First-principles data

Ni2BiSbO8 (space group Imm2, #44) / HSE06 (remark: another spin order may be lower) / magnetic moment: 2.00 μB/formula unit
CdReF6 (space group P4/m) / r²SCAN / magnetic moment: 0.00 μB/formula unit
C16 copper dialuminide / r²SCAN / magnetic moment: 0.00 μB/formula unit
V2GeSi3 (space group P4mm, #99) / r²SCAN / magnetic moment: 0.00 μB/formula unit
bastnäsite-type yttrium fluorocarbonate / r²SCAN / magnetic moment: 0.00 μB/formula unit
cobalt ruthenium telluride CoRuTe4 (space group P2_1/c, #14) / r²SCAN / magnetic moment: 0.95 μB/formula unit
HfZrCo2Zn (space group Imm2) / r²SCAN / magnetic moment: 0.00 μB/formula unit
Eu-Au-In compound EuAuIn2 (space group Cmcm, #63) / r²SCAN / magnetic moment: 7.1 μB/formula unit
Ni-Zn-Ga-Al compound Ni9Zn2Ga6Al (space group R-3, #148) / r²SCAN / magnetic moment: 0.00 μB/formula unit
calcium cerium titanium nitride CaCeTiN3 (space group C2/c, #15) / r²SCAN / magnetic moment: 1.00 μB/formula unit
FeGeOSe (space group Pca2_1, #29) / BEEF-vdW (remark: not the ground state) / magnetic moment: 4.0 μB/formula unit
K4PdSn4 (space group P42/nmc) / PBE / magnetic moment: 0.00 μB/formula unit